First-principles data

hybrid DFT (HSE06) run on In2Se3 (space group Imm2), interstitial H finished: donor level (+1/0) above E_v = 1.12 eV, donor level (+1/0) below E_c = 0.01 eV